Computed values

## LaBi2O4Br (space group P4/mmm)
WC results
unit-cell volume (Z = 1): 146.8 Å³
volume per atom: 18.36 Å³

## orthorhombic RbRuF4 (space group No. 38)
r2SCAN results
unit-cell volume: 1192 Å³
number of formula units Z: 12

## tetragonal Zr3Ti3In2C2 (space group No. 99)
LDA results
unit-cell volume (10 atoms): 163.7 Å³

## rhombohedral RbCO3 (space group No. 167)
PET-OMat-S (machine-learned potential) results
unit-cell volume (hexagonal axes): 640.3 Å³
number of formula units Z: 6
volume per atom: 21.34 Å³

## rhombohedral Sb
SevenNet-0 (machine-learned potential) results
unit-cell volume (hexagonal axes, 6 atoms): 192.5 Å³
volume per atom: 32.08 Å³

## monoclinic FeSiP6 (space group No. 12)
r2SCAN results
unit-cell volume: 491.8 Å³
number of formula units Z: 4

## orthorhombic BeZn2Te3 (space group No. 44)
PBEsol results
unit-cell volume (Z = 2): 309.6 Å³

## spinel MgAl2S4
MACE-MPA-0 (machine-learned potential) results
unit-cell volume: 1071 Å³
number of atoms in the cell: 56
volume per atom: 19.13 Å³

## tetragonal TaWCo6 (space group No. 123)
EAM (force field) results
unit-cell volume (Z = 1): 98.35 Å³

## tetragonal ThCu4Si3 (space group No. 123)
r2SCAN results
unit-cell volume (8 atoms): 123.9 Å³

## trigonal SrCaMgBr6 (space group No. 163)
r²SCAN+rVV10 results
unit-cell volume: 569.3 Å³
number of formula units Z: 2

## orthorhombic La2RuFeSi4 (space group No. 38)
r2SCAN results
unit-cell volume (Z = 2): 298.4 Å³
volume per atom: 18.65 Å³

## Ta3Ni3BP2 (space group P-62m)
PBE results
unit-cell volume (Z = 1): 112.3 Å³

## rhombohedral AlCu (space group No. 166)
revPBE results
unit-cell volume (hexagonal axes, Z = 3): 83.99 Å³
volume per atom: 14.00 Å³

## cubic Rb3RhH6 (space group No. 225)
r2SCAN results
unit-cell volume: 657.0 Å³
number of formula units Z: 4

## orthorhombic CrCoP (space group No. 62)
r2SCAN results
unit-cell volume (Z = 4): 137.8 Å³